## celestite (strontium sulfate), electrons
HSE06+SOC results
maximum PF/τ at 300 K: 2.9 ×10¹⁰ W/(m K² s)
maximum PF/τ at 600 K: 7.9 ×10¹⁰ W/(m K² s)
maximum PF/τ at 900 K: 14 ×10¹⁰ W/(m K² s)

## BaAg$_2$GeSeS$_3$ (space group Cm, no. 8), holes
r2SCAN+SOC results
remark: The undoped crystal's own electrons and holes change the coefficient by 10 μV/K or more up to 10¹⁸ per cm³ at 900 K, and the second set's often at heavier doping and lower temperature too. Those values hang on the gap, and on giving electrons and holes the same relaxation time. r2SCAN usually makes a gap too narrow. HSE06 gives these bands a gap of 1.44 eV
highest power factor normalised by the relaxation time at 300 K with a Seebeck coefficient of magnitude no less than 100 microvolts per K: 3.1 ×10¹⁰ W/(m K² s)
highest power factor normalised by the relaxation time at 600 K with a Seebeck coefficient of magnitude no less than 100 microvolts per K: 8.5 ×10¹⁰ W/(m K² s)
highest power factor normalised by the relaxation time at 900 K with a Seebeck coefficient of magnitude no less than 100 microvolts per K: 20 ×10¹⁰ W/(m K² s)

## Zn$_4$SeS$_3$ (space group P$\bar{4}$3m, no. 215), holes
HSE06+SOC results
highest power factor normalised by the relaxation time at 300 K with a Seebeck coefficient of magnitude no less than 100 microvolts per K: 9.9 ×10¹⁰ W/(m K² s)

## NiP$_2$Se$_6$ (space group C2, no. 5), holes
r2SCAN+SOC results
remark: The undoped crystal's own electrons and holes change the coefficient by 10 μV/K or more up to 10¹⁸ per cm³ at 300 K, up to 10²⁰ at 600 K and up to 10²¹ at 900 K, and the second set's often at heavier doping and lower temperature too. Those values, of which some even have their sign reversed, hang on the gap, and on giving electrons and holes the same relaxation time. r2SCAN usually makes a gap too narrow. HSE06 gives these bands a gap of 0.56 eV
maximum PF/τ at 300 K: 10 ×10¹⁰ W/(m K² s)
maximum PF/τ at 600 K: 23 ×10¹⁰ W/(m K² s)
maximum PF/τ at 900 K: 26 ×10¹⁰ W/(m K² s)

## holmium mononitride (space group Fm$\bar{3}$m, no. 225), holes
hybrid DFT (HSE06) results
highest power factor normalised by the relaxation time at 600 K with a Seebeck coefficient of magnitude no less than 100 microvolts per K: 33 ×10¹⁰ W/(m K² s)

## IrPTe (space group P2$_1$3, no. 198), electrons
HSE06+SOC results
maximum PF/τ at 300 K: 3.1 ×10¹⁰ W/(m K² s)
maximum PF/τ at 600 K: 8.4 ×10¹⁰ W/(m K² s)
maximum PF/τ at 900 K: 20 ×10¹⁰ W/(m K² s)

## K2S (space group Fm-3m), electrons
HSE06+SOC results
maximum PF/τ at 300 K: 2.5 ×10¹⁰ W/(m K² s)
maximum PF/τ at 600 K: 7.0 ×10¹⁰ W/(m K² s)
maximum PF/τ at 900 K: 13 ×10¹⁰ W/(m K² s)

## MgZrN$_2$ (space group Pnma, no. 62), holes
HSE06+SOC results
highest power factor normalised by the relaxation time at 600 K with a Seebeck coefficient of magnitude no less than 100 microvolts per K: 14 ×10¹⁰ W/(m K² s)
highest power factor normalised by the relaxation time at 900 K with a Seebeck coefficient of magnitude no less than 100 microvolts per K: 34 ×10¹⁰ W/(m K² s)